HSE06+D3 predicts that Zn2GaO2N [Cmc21] has an atomic volume of 11.5 Å^3/atom.
r2SCAN+rVV10 predicts that the random-alloy phase of PbSe₀.₂₄₄S₀.₇₅₆ [Fm3̄m] has an atomic volume of 26.9 Å^3/atom.